Simulation summary

Q: What does HSE06 give for cubic MgIrAgAl (F-43m) (keeping the MgIrRhAl lattice)?
A: The lowest zone-center optical phonon frequency (negative if imaginary) is 146.4 1/cm.

Task: estimate the r2SCAN result for monoclinic Sr2CuIn3 (Cm).
Answer: Sr-4d N(E_F) per eV per Sr atom 0.61, Cu-3d N(E_F) per eV per Cu atom 0.12, In-5s N(E_F) per eV per In atom 0.047 and In-5p N(E_F) per eV per In atom 0.62

Q: What does r2SCAN+SOC give for a neutral N interstitial defect in tetragonal Ta4AlS8 (I-4m2) (26 atoms per supercell)?
A: The D(E) averaged from about 0.4 eV below to about 0.4 eV above E_F is 0.274 states/eV per atom.

Task: estimate the r2SCAN result for tetragonal MgHf4Ru5 (P4/mmm).
Answer: Mg-site V_zz -0.14 ×10²¹ V/m², (V_xx − V_yy)/V_zz at the Mg site 0.00, absolute value of eQV_zz/h at the magnesium nucleus 0.686 MHz and max. NQR freq. (Mg) 0.206 MHz